Ca<sub>8</sub>O<sub>38</sub>PTa<sub>11</sub> [P2, No. 3]
functional: r2SCANh
unit cell volume (58 atoms): 773.1 Å³
volume per atom: 13.33 Å³

BiVO3 [R3m]
functional: MACE-MPA-0 (machine-learned potential)
conventional cell volume (hexagonal axes, 15 atoms): 205.7 Å³

TiRh2 [Cmmm]
functional: PET-OMat-S (machine-learned potential)
unit cell volume (12 atoms): 174.2 Å³

MAX-phase CGaMn<sub>2</sub>
functional: DFT (r2SCAN)
unit-cell volume: 90.32 Å³
number of formula units Z: 2
volume per atom: 11.29 Å³

CuHgMn<sub>2</sub>O<sub>6</sub> [C2/m, No. 12]
functional: r2SCAN+U
conventional cell volume (20 atoms): 286.0 Å³
volume per atom: 14.30 Å³

BaPd5 [P6/mmm]
functional: BEEF-vdW
volume of the unit cell (Z = 1): 123.0 Å³

AlF<sub>5</sub>K<sub>2</sub> [P4/mmm, No. 123]
functional: DFT (r2SCAN)
unit cell volume (Z = 1): 128.5 Å³

RuSe<sub>2</sub> [Pa-3, No. 205]
functional: DFT (r2SCAN)
volume of the unit cell: 212.6 Å³
number of formula units Z: 4
volume per atom: 17.72 Å³

CuPd<sub>8</sub>Te<sub>2</sub> [Immm, No. 71]
functional: DFT (r2SCAN)
volume of the unit cell (Z = 2): 362.6 Å³
volume per atom: 16.48 Å³

Br<sub>3</sub>Co [C2/m, No. 12]
functional: r2SCAN+rVV10
cell volume: 385.7 Å³
number of formula units Z: 4

anti-Th3P4-type La<sub>4</sub>Sb<sub>3</sub>
functional: PET-OMat-S (machine-learned potential)
unit cell volume: 914.2 Å³
number of atoms in the cell: 28

AlCr<sub>2</sub>Mo [Fm-3m, No. 225]
functional: DFT-PBEsol
volume of the conventional unit cell (Z = 4): 212.0 Å³
volume per atom: 13.25 Å³

Bi<sub>2</sub>Se<sub>3</sub> [C2/m, No. 12]
functional: optB88-vdW
unit-cell volume: 303.5 Å³
number of formula units Z: 2
volume per atom: 30.35 Å³

AlNi<sub>4</sub>PSe<sub>4</sub> [P3m1, No. 156]
functional: r2SCAN+rVV10
unit cell volume (Z = 1): 177.8 Å³

Ac<sub>3</sub>Li<sub>2</sub>NaP<sub>4</sub> [R-3m, No. 166]
functional: r2SCAN+rVV10
cell volume (hexagonal axes, Z = 3): 736.2 Å³

CsO<sub>3</sub>Pd<sub>2</sub> [R-3m, No. 166]
functional: DFT-PBEsol
volume of the unit cell (hexagonal axes): 661.0 Å³
number of formula units Z: 6

FSSb [Pnma, No. 62]
functional: r2SCAN+D3(BJ)-ATM+SOC
unit cell volume (Z = 4): 226.8 Å³
volume per atom: 18.90 Å³

As<sub>2</sub>Cu<sub>2</sub>U [P-3m1, No. 164]
functional: DFT-PBEsol
unit cell volume: 89.73 Å³
number of formula units Z: 1
volume per atom: 17.95 Å³

tetragonal BaO2 [I4/mmm]
functional: DFT (r2SCAN)
volume of the unit cell: 99.51 Å³
number of atoms in the cell: 6

LiIn7 [P-6m2]
functional: DFT-PBEsol
conventional cell volume: 195.4 Å³
number of formula units Z: 1

Al<sub>2</sub>As<sub>4</sub>BGa [Cm, No. 8]
functional: PET-MAD-S 1.6 (machine-learned potential)
volume of the unit cell: 666.4 Å³
number of atoms in the cell: 32
volume per atom: 20.82 Å³

Cs<sub>6</sub>KPt [C2/c, No. 15]
functional: DFT (r2SCAN)
volume of the conventional unit cell (32 atoms): 2901 Å³

BiAl3Te6 [C2/m]
functional: r2SCAN+rVV10
volume of the unit cell (Z = 4): 1324 Å³

CeCs<sub>2</sub>S<sub>6</sub>Sc<sub>2</sub> [C2/m, No. 12]
functional: r2SCAN+rVV10
cell volume: 632.9 Å³
number of atoms in the cell: 22
volume per atom: 28.77 Å³